{"compound": "N-Nb2O5", "space_group": "C2/m", "method": "r2SCAN", "Tr(ε∞)/3": 4.88}
{"compound": "BaLa2MnSe5", "space_group": "I4/mcm, #140", "method": "r2SCAN+rVV10", "C11 [GPa]": 85.9, "C12 [GPa]": 38.8, "C13 [GPa]": 34.2, "C33 [GPa]": 90.1, "C44 [GPa]": 25.4, "C66 [GPa]": 32.5}
{"compound": "Ag2B2MnO6", "space_group": "R-3, #148", "system": "at T = 600 K", "method": "r2SCAN+U", "phonon thermal conductivity (κph) [W m⁻¹ K⁻¹]": 1.7, "isotopically pure lattice thermal conductivity [W m⁻¹ K⁻¹]": 1.7, "phonon thermal conductivity for a grain size of 100 nm [W m⁻¹ K⁻¹]": 1.6, "phonon thermal diffusivity [mm²/s]": 0.50, "isochoric volumetric heat capacity [MJ/(m³ K)]": 3.41, "anharmonic phonon line width in % of frequency (heat-capacity-weighted average)": 5.3}
{"compound": "Ag8GeTe6", "space_group": "P1, #1", "method": "r2SCAN+rVV10", "Vzz(Ge) [×10²¹ V/m²]": -2.58, "EFG asymmetry parameter η at the Ge site": 0.56, "abs(CQ) for Ge [MHz]": 12.2, "highest nuclear quadrupole resonance frequency of germanium [MHz]": 1.98}
{"compound": "ordered In0.5Al0.5Bi", "space_group": "I-42d, #122", "method": "r2SCAN+rVV10", "compression modulus [GPa]": 42}
{"compound": "Si6O5(PO4)5", "space_group": "P1", "method": "HSE06", "theoretical smallest direct gap [eV]": 0.95}
{"compound": "CdP15", "space_group": "P-1, #2", "method": "r2SCAN+rVV10", "4d-projected electron count per Cd site in the occupied bands": 10, "mean energy of the filled cadmium 4d states measured from the Fermi level [eV]": -10.04, "3p-projected electron count per P site in the occupied bands": 3.4, "mean energy of the filled phosphorus 3p states measured from the Fermi level [eV]": -5.33}
{"compound": "GeSi", "space_group": "P-3m1", "system": "temperature: 300", "method": "HSE06", "phonon thermal conductivity in the direction of highest conductivity at 300 K from HSE06 Boltzmann transport calculations [W m⁻¹ K⁻¹]": 56.48, "average isotopically pure lattice thermal conductivity at 300 K (BTE, HSE06) [W m⁻¹ K⁻¹]": 49.52, "fractional four-phonon scattering rate Γ4/Γ_tot of heat-carrying phonons at 300 K from the HSE06 Boltzmann transport equation (BTE) [%]": 6.1, "HSE06 BTE mean free path Λ50 at 50% thermal conductivity accumulation at 300 K [nm]": 156.9, "HSE06 lattice thermal conductivity in the a direction at 300 K from the phonon BTE [W m⁻¹ K⁻¹]": 56.48, "b-axis lattice thermal conductivity at 300 K (HSE06, phonon BTE) [W m⁻¹ K⁻¹]": 56.48}
{"compound": "Al5PtTi", "space_group": "P4/mmm, #123", "system": "substitutional silicon on the aluminum site (12-fold site), 1 of 20 replaced", "method": "r2SCAN", "electronic density of states near the Fermi level (within about 0.4 eV) [states/eV per atom]": 0.456}
{"compound": "Cu2Sb2Se5", "space_group": "C2/m", "method": "r2SCAN", "electronic density of states near the Fermi level (within about 0.2 eV) [states/eV per atom]": 0.531}
{"compound": "O3SbY3", "space_group": "C2/m, #12", "system": "holes", "method": "r2SCAN+SOC", "remark": "The undoped crystal's own electrons and holes change the coefficient by 10 μV/K or more up to 10¹⁸ per cm³ at 600 K and up to 10¹⁹ at 900 K, and the second set's often at heavier doping and lower temperature too. Those values hang on the gap, and on giving electrons and holes the same relaxation time. r2SCAN usually makes a gap too narrow. HSE06 gives these bands a gap of 0.95 eV", "Seebeck coefficient (1e+18 cm⁻³ doping, 900 K) [uV/K]": 404, "Seebeck coefficient (1e+19 cm⁻³ doping, 900 K) [uV/K]": 412, "Seebeck coefficient (1e+20 cm⁻³ doping, 900 K) [uV/K]": 262, "Seebeck coefficient (1e+21 cm⁻³ doping, 900 K) [uV/K]": 80}
{"compound": "Ti4N", "space_group": "Cmmm", "system": "(130) surface", "method": "r2SCAN", "work function [eV]": 3.83}
{"compound": "BiNp2Rb3Se6", "space_group": "C2/m, #12", "method": "r2SCAN+rVV10", "conduction-band effective mass at 5° from [101] [m0]": 2.9, "electron effective mass along the b axis [m0]": 5.5, "electron effective mass along [10−1] [m0]": 5.6}
{"compound": "AlCuNiPd", "space_group": "I-4m2, #119", "method": "r2SCAN", "imaginary part of the interband dielectric function at 0.5 eV": 30, "imaginary part of the interband dielectric function at 0.75 eV": 18, "imaginary part of the interband dielectric function at 1 eV": 21, "imaginary part of the interband dielectric function at 1.25 eV": 21, "imaginary part of the interband dielectric function at 1.5 eV": 20, "imaginary part of the interband dielectric function at 2 eV": 15}
{"compound": "Ca3O7Ti2", "space_group": "I4/mmm, #139", "system": "electrons in the conduction band", "method": "HSE06+SOC", "Seebeck coefficient (1e+18 cm⁻³ doping, 300 K) [uV/K]": -509, "Seebeck coefficient (1e+19 cm⁻³ doping, 300 K) [uV/K]": -312, "Seebeck coefficient (1e+20 cm⁻³ doping, 300 K) [uV/K]": -132, "Seebeck coefficient (1e+21 cm⁻³ doping, 300 K) [uV/K]": -26}
{"compound": "NbP(001) on a Pd3Sn(110) substrate", "method": "r2SCAN+rVV10", "minimum atom–atom distance between film and substrate [Å]": 2.46}
{"compound": "Al3RhY10", "space_group": "P6_3/mmc, #194", "method": "r2SCAN", "V/N [Å³ per atom]": 27.6}
{"compound": "Cl3GaTl2", "space_group": "Immm, #71", "method": "r2SCAN+rVV10", "3p-projected electron count per Cl site in the occupied bands": 5.4, "band center ε_3p − E_VBM of occupied Cl states [eV]": -2.74}
{"compound": "AgV2F7", "space_group": "P-1", "method": "r2SCAN", "ρ_calc [g/cc]": 3.86, "energy relative to the most stable decomposition products [meV/atom]": 31, "cohesive energy per atom [eV/atom]": 4.69}
{"compound": "TaMnPt6", "space_group": "P4/mmm", "method": "r2SCAN", "heat of formation [eV/atom]": -0.68}
{"compound": "CuInSe4Sn", "space_group": "I-4, #82", "method": "r2SCAN+rVV10", "V/N [Å³ per atom]": 26.3}
{"compound": "CaPPt", "space_group": "Pmc2_1, #26", "method": "r2SCAN+SOC", "remark": "The undoped crystal's own electrons and holes change the coefficient by 10 μV/K or more up to 10²⁰ per cm³ at 300 K, up to 10²⁰ at 600 K and up to 10²¹ at 900 K, and the second set's often at heavier doping and lower temperature too. Those values, of which some even have their sign reversed, hang on the overlap, and on giving electrons and holes the same relaxation time. r2SCAN can close a real gap. HSE06 gives these bands no gap", "S (undoped, 300 K) [uV/K]": -23, "S (undoped, 600 K) [uV/K]": -33, "S (undoped, 900 K) [uV/K]": -43}
{"compound": "Br6InLi2Tl3", "space_group": "C2/m, #12", "method": "r2SCAN+rVV10", "hull distance [meV/atom]": 61, "cohesive energy per atom [eV/atom]": 2.94, "ρ_calc [g/cc]": 5.65, "formation energy E_f calculated with spin–orbit coupling (SOC) [eV/atom]": -1.075}
{"compound": "In2GaAl2P5", "space_group": "I-4m2", "method": "r2SCAN+SOC", "V/N [Å³ per atom]": 22.4}
{"compound": "Ca11O18SSi4", "space_group": "I4/mmm, #139", "method": "HSE06", "electronic contribution to the dielectric constant": 3.00, "refractive index": 1.73, "refractive index anisotropy (Δn)": 0.011, "below-gap reflectance": 0.072, "αel [Å³ per formula unit]": 45.8, "experiment": "Ca11O18SSi4 (jasmundite, I-4m2): refractive index 1.75 (at 589 nm)"}
{"compound": "Co2FeSc", "space_group": "R-3m, #166", "method": "r2SCAN", "3d-projected electron count per Sc site in the occupied bands": 1.9, "mean energy of the filled scandium 3d states measured from the Fermi level [eV]": -2.16, "3d-projected electron count per Fe site in the occupied bands": 6.7, "mean energy of the filled iron 3d states measured from the Fermi level [eV]": -2.90, "3d-projected electron count per Co site in the occupied bands": 7.8, "mean energy of the filled cobalt 3d states measured from the Fermi level [eV]": -2.52}
{"compound": "Bi2Sn3", "space_group": "Immm, #71", "method": "r2SCAN+rVV10", "unscreened Drude plasma energy [eV]": 7.13, "unscreened plasma energy (minimum over polarisation directions) [eV]": 5.73, "lowest volume plasmon energy Ep [eV]": 13.98, "plasmonic figure of merit −ε′/ε″ at 633 nm": 0.93, "αs (opaque sample) [%]": 20, "VLT (10 nm film) [%]": 10}
{"compound": "Al7Mn3Sc3Si5", "space_group": "P6_3/mmc, #194", "method": "r2SCAN", "imaginary part of the interband dielectric function at 0.5 eV": 32, "imaginary part of the interband dielectric function at 0.75 eV": 38, "imaginary part of the interband dielectric function at 1 eV": 47, "imaginary part of the interband dielectric function at 1.25 eV": 37, "imaginary part of the interband dielectric function at 1.5 eV": 29, "imaginary part of the interband dielectric function at 2 eV": 24}
{"compound": "NaHSe (sodium hydroselenide)", "space_group": "I4mm, #107", "method": "HSE06+BSE", "electron–hole binding energy of the lowest direct excitonic state [eV]": 0.581, "photon energy of the first optically allowed exciton resonance [eV]": 2.531}
{"compound": "CdCs2SSe", "space_group": "Ima2, #46", "method": "r2SCAN", "V/N [Å³ per atom]": 37.2}
{"compound": "Pd16S7(110)/BP(110) interface", "method": "r2SCAN+rVV10 with HSE06 band edges", "remark": "this method failed a lab check: a barrier's change between two metals on one substrate", "n-type Schottky barrier height [eV]": 1.38, "p-type Schottky barrier height [eV]": 0.57}
{"compound": "Cl6CuK2V", "space_group": "C2, #5", "method": "r2SCAN+U+rVV10 shifted to the HSE06 gap", "theoretical offset of the absorption onset above the band gap [eV]": 0.03, "threshold energy for direct absorption of 10 per micrometer [eV]": 2.01, "ideal solar cell efficiency η (thickness L = 0.5 μm, direct absorption) [%]": 21.4}